Calculations on the (10-1) facet of triclinic Li3Cu8 (space group No. 2) with r²SCAN yield a surface energy of 1.14 J/m².

With r²SCAN, we obtain for TiRhPtGa (space group I-4m2) a unscreened plasma energy of free electrons of 2.66 eV, a least unscreened plasma energy over polarisations of 1.86 eV, a lowest plasmon of 13.85 eV, a sunlight absorbed by an opaque piece of 46 %, a daylight through a 10 nm film of 15 % and a width of hyperbolic range of 0.00 eV.

Calculations on trigonal ordered Mg0.5Hg0.5Se (space group No. 156) with GGA-PBEsol yield a volume of 27.5 Å³ per atom.

Calculations on tetragonal Cs2BaU2O7 (space group No. 139) with r2SCAN+U yield a net magnetic moment of 0.00 μB per atom.